DFT results

orthorhombic Nb2Ga3 in Fdd2 by r2SCAN -> B0 157 GPa
trigonal CaYCu2Sn2 in P-3m1 by r2SCAN -> density of states at the Fermi level with spin-orbit coupling 0.49 per eV per atom
monoclinic Ag2Br6Cl in C2/c by r²SCAN+rVV10 -> atomic volume 29.1 Å³/atom
trigonal Ba2Zn2Ga2Cr7Sn2O22 in P-3m1, 300 K by r²SCAN+U (remark: metallic, and in good metals electrons carry most of the heat; the lattice part leaves out scattering by electrons, so may be too high) -> lattice thermal conductivity κL 5.8 W/m-K, kL (no isotope scattering) 6.0 W/m-K, lattice thermal conductivity κL for 100 nm grains 3.9 W/m-K, phonon thermal diffusivity 2.2 mm²/s, CV per unit volume 2.69 MJ/(m³ K), heat-capacity-weighted anharmonic phonon linewidth as a percentage of frequency 1.1
tetragonal Nb4W in I4/m, under biaxial strain of +1.5% in the (001) plane by HSE06 (remark: doubtful: the k-mesh, or the interpolation on it, may be too coarse; without LO-TO splitting) -> highest-frequency Γ mode without LO–TO splitting 223 cm⁻¹
film of PbPd on ZrO2 by r²SCAN with HSE06 band edges (remark: a learned potential made the glass; doubtful) -> p-type barrier height 3.71 eV
L12 NbRu3 in Pm-3m, Zn substituting for Nb, 1 in 8 by OFR2 -> average DOS within approximately ±0.4 eV of the Fermi level 1.131 states/eV per atom
orthorhombic Nb6VW5 in Immm by r2SCAN -> E_f -0.03 eV atom⁻¹
Sr3Ga4Sn2 in C2/m by r2SCAN -> bare Drude plasma energy 2.78 eV, lowest of the three principal unscreened plasma energies 2.42 eV, lowest plasmon excitation energy 11.86 eV, solar absorptance αs (opaque) 55 %, VLT (10 nm film) 21 %, width of the hyperbolic frequency range 0.00 eV
LaRu2Sn2 in I4/mmm by r2SCAN -> average partial charge on lanthanum by Bader partitioning 1.62 e, average partial charge on ruthenium by Bader partitioning -0.76 e, average partial charge on tin by Bader partitioning -0.05 e
WC-type NbN by r2SCAN -> g(EF) 0.083 per eV per atom
rhombohedral InGeTe3 in R-3, N(Te) by r²SCAN+rVV10 with HSE06 band edges (remark: further charges may be stable) -> transition level (-/+) above Ev 0.10 eV, transition level (-/+) below Ec 1.05 eV
monoclinic La(SeO4)F in C2/m by r2SCAN -> B0 56 GPa
tetragonal Sc4Zn (110) surface in I4/mmm by PBEsol -> surface energy 1.27 J m⁻²
monoclinic ordered Zn0.2Cd0.2Hg0.6S0.2Te0.8 in Cm by Stillinger-Weber (force field) -> Voigt–Reuss–Hill shear modulus 17.64 GPa, VRH Young's modulus 47.14 GPa, frequency of the highest optical mode at Γ in the computed cell 331.8 cm⁻¹, E_mix (ref. Cd2Hg3STe4 and Zn2Hg3STe4, both Cm) 0.787 meV atom⁻¹, isotropic Poisson ratio (VRH) 0.336, vL (polycrystal) 3.161 km s⁻¹
ScAlCO in P63mc by r2SCAN (remark: without LO-TO splitting) -> highest-frequency Γ mode without LO–TO splitting 829 cm⁻¹
tetragonal FeNi4 in I4/m by r2SCAN -> E_f -0.06 eV atom⁻¹
B2 BaS by r²SCAN+rVV10 shifted to the HSE06 gap -> static refractive index n(0) 2.34, ε_inf 5.45, refractive index at 589 nm 2.49, direct optical absorption onset E_onset at 1 μm⁻¹ 2.52 eV, calculated optical absorption onset relative to Eg 0.08 eV, direct optical absorption onset E_onset at 10 μm⁻¹ 3.71 eV; vs expt.: BaS (Fm-3m): refractive index = 2.155 (at 589 nm, 298 K); BaS (rock-salt, Fm-3m): electronic permittivity = 4.64
rhombohedral NiVF6 in R-3 by r2SCAN (remark: not the ground state; doubtful: the run may have ended in a false, metastable or unconverged electronic or spin state) -> softest optical mode frequency at q = 0 (negative if unstable) -908.4 cm⁻¹
RbC2N7O6 in P-1, holes by r²SCAN with spin–orbit coupling (remark: The holes are so heavy that they may hop rather than move in bands, which the calculation assumes) -> Seebeck coefficient (1e+18 cm⁻³ doping, 600 K) 754 μV K⁻¹, Seebeck coefficient (1e+19 cm⁻³ doping, 600 K) 555 μV K⁻¹, Seebeck coefficient (1e+20 cm⁻³ doping, 600 K) 356 μV K⁻¹, Seebeck coefficient (1e+21 cm⁻³ doping, 600 K) 151 μV K⁻¹
ScSb(100)/AgAlSe2(110) interface by r²SCAN+rVV10 -> shortest film–substrate distance 2.61 angstrom, dipole-induced potential shift at the interface -0.474 eV
orthorhombic RbPbAuS2 in Cmme by r²SCAN+rVV10 -> nearest-neighbour Au–S distance 2.32 angstrom, nearest-neighbour Pb–S distance 2.92 angstrom, nearest-neighbour Rb–S distance 3.33 angstrom
MgHg4STe4 in Imm2 by r2SCAN (remark: without LO-TO splitting) -> highest-frequency Γ mode without LO–TO splitting 306 cm⁻¹
orthorhombic YAlGeO5 in Pbam, neutral V(O), Wyck. 4h, x/a = 0.15, y/b = 0.07, z/c = 0.5, O-rich chemical potentials by r2SCAN -> energy of formation with atoms fixed at their unrelaxed positions 5.81 eV, total moment difference (final − initial) 0.0 μ_B
tetragonal CuGa3As2Te2 in P-4m2, C(As) by HSE06 -> acceptor level (-/0) above Ev 0.04 eV, acceptor level (-/0) below Ec 0.90 eV
monoclinic Al2Te3 in Cc by r²SCAN+rVV10 and r²SCAN -> frequency of the most intense IR-active phonon 265 cm⁻¹, intensity of the strongest IR band 310 km/mol, infrared intensity sum 1513 km/mol, largest ωLO among the polar modes 371 cm⁻¹
monoclinic LuSbI6 in C2, under biaxial strain of +2% in the (001) plane by SevenNet-0+D3(BJ) (machine-learned potential) -> softest optical mode frequency at q = 0 (negative if unstable) 29.31 cm⁻¹
monoclinic Y2ScZrO5N in P21 by r2SCAN -> mass density 5.33 g/cm³, E_compound − E_competing phases 77 meV atom⁻¹, cohesive energy 7.13 eV atom⁻¹
orthorhombic Rb3TaS4 in Pnma by HSE06 -> ε_inf 3.39, refractive index (RI) 1.84, Δn 0.021, normal-incidence reflectance below the band gap 0.088, αe 26.7 Å³ per formula unit
trigonal Cu2HfP2 in P-3m1, at 4 GPa by PBEsol -> softest optical mode frequency at q = 0 (negative if unstable) 120.2 cm⁻¹
hexagonal V6Ge2B in P-62m by r2SCAN -> nearest-neighbour V–B distance 2.20 angstrom, nearest-neighbour V–Ge distance 2.56 angstrom
tetragonal Sr2Au3Zn4Al in P-4m2 by r2SCAN -> EFG tensor eigenvalue Vzz for Sr 2.49 ×10²¹ V/m², EFG asymmetry (Sr) 0.01, Sr quadrupolar coupling constant CQ (absolute value) 18.4 MHz, Sr NQR frequency ν_NQR (highest line) 3.06 MHz, EFG tensor eigenvalue Vzz for Al -1.63 ×10²¹ V/m², EFG asymmetry (Al) 0.00